First-principles data

1. triclinic Cs2In2(Te4O10)(TeO3)2 in P-1: revPBE unit cell volume 541.6 Å³, number of atoms in the cell 26
2. tetragonal Al in I4/mmm: PBEsol unit cell volume 32.41 Å³, number of atoms in the cell 2
3. NbCoGe in Pnma: PET-MAD-S 1.6 (machine-learned potential) conventional cell volume (Z = 4) 167.4 Å³
4. HfZrNb4 in F-43m: PET-OMat-S (machine-learned potential) cell volume V (24 atoms) 484.4 Å³
5. ZnN6 in C2: r2SCAN cell volume 394.4 Å³, number of atoms in the cell 28
6. rhombohedral In2Al3As3Bi2 in R3m: HSE06 cell volume V (hexagonal axes) 853.9 Å³, number of formula units Z 3, volume per atom 28.46 Å³
7. Nd2PdPtO5 in P2/m: r2SCAN volume of the conventional unit cell 244.1 Å³, number of atoms in the cell 18
8. BN in P-6m2: rev-vdW-DF2 unit cell volume (4 atoms) 35.60 Å³
9. tetragonal FeCo2Ga4 in I4/mmm: PET-OMat-S (machine-learned potential) volume of the unit cell (Z = 2) 187.7 Å³
10. LiBi7Ni3SeO24 in P2: r²SCAN+U unit cell volume 880.6 Å³, number of formula units Z 2, volume per atom 12.23 Å³
11. tetragonal KNa2BN2 in I4/mmm: r2SCAN unit-cell volume 181.2 Å³, number of formula units Z 2
12. triclinic ScMoO4 in P-1: PBE0 unit cell volume (Z = 2) 136.6 Å³
13. monoclinic NaSb in P21/c: r2SCAN unit-cell volume 475.8 Å³, number of atoms in the cell 16
14. cubic MgAl2 in Fd-3m: PBEsol conventional cell volume 444.2 Å³, number of formula units Z 8, volume per atom 18.51 Å³
15. HfGa31Sb32 in P-43m: r²SCAN+rVV10 unit cell volume 1836 Å³, number of formula units Z 1
16. Ta3AgSi in C2: r2SCAN cell volume 2734 Å³, number of atoms in the cell 160